[r2SCAN+rVV10] Cu (111) covered by ScB12 (111): minimum atom–atom distance between film and substrate = 2.08 Å
[PET-OMat-S (machine-learned potential)] Ti2RuPt5 (Pbam), neutral Pt vacancy (site 3 of 3), 32-atom cell, from the pure elements: formation enthalpy = 2.41 eV
[r2SCAN+rVV10] rhombohedral Na4TbY3Te8 (R-3m) (remark: 4f levels left out): calculated Eg = 1.46 eV
[r2SCAN] Sc3TeSe (P21/m): calculated Eg = 0.00 eV
[r2SCAN] monoclinic La2Ru2Al2C (C2/m): elastic stiffness C46 = -4.7 GPa
[r2SCAN] orthorhombic CsCmMo2O8 (Pccm): formation energy = -2.58 eV/atom
[r2SCAN] C3H4KN7O (P21) (remark: signs depend on the cell's orientation): nonlinear optical coefficient d22 = -0.82 pm/V, nonlinear optical coefficient d23 = 0.36 pm/V, nonlinear optical coefficient d16 = 0.09 pm/V, nonlinear optical coefficient d14 = 0.00 pm/V
[r2SCAN+rVV10] trigonal GaSiAsSe (P3m1), T/K = 300: lattice contribution to the thermal conductivity = 26 W m⁻¹ K⁻¹, κL (isotopically pure) = 27 W m⁻¹ K⁻¹, phonon thermal conductivity κph in grains of size 100 nm = 11 W m⁻¹ K⁻¹, lattice heat diffusivity = 16 mm²/s, constant-volume heat capacity = 1.57 MJ/(m³ K), anharmonic phonon line width in % of frequency (heat-capacity-weighted average) = 0.53
[HSE06] trigonal Sn2AsTe (P-3m1), Cl(Te) (site 2 of 2), site fraction 1/9: DOS near EF (about ±0.4 eV) = 0.353 states/eV per atom
[HSE06] nowackiite (Cu6Zn3As4S12), Al(Zn) (remark: further charges may be stable): (-/+) thermodynamic transition level above the valence band edge = 0.96 eV, (-/+) thermodynamic transition level below the conduction band edge = 0.67 eV
[optB86b-vdW] orthorhombic K2SO4: bulk elastic modulus = 35 GPa
[r2SCAN] Ti3CrC4 (P63/mmc): volume per atom = 9.6 Å3/atom
[r2SCAN with HSE06 band edges] trigonal CsK2Ho(PO4)2 (P-3m1), Cs(K), at the defect's most favorable μ limit: formation energy at the VBM for charge state 0 = 0.18 eV
[CAM-B3LYP] triclinic CdAuF5 (P-1), (001) plane strained biaxially by -2.25%, remaining dimensions unchanged: calculated Eg = 7.52 eV
[r2SCAN] K3Li2NbF9 (P-3m1): energy above the convex hull = 42 meV per atom, cohesion energy = 4.50 eV/atom, ρ = 3.19 g/cc
[MACE-MPA-0 (machine-learned potential)] tetragonal MgCdCo2Te4 (I-4m2) (remark: without LO-TO splitting): highest-frequency Γ mode without LO–TO splitting = 226 cm⁻¹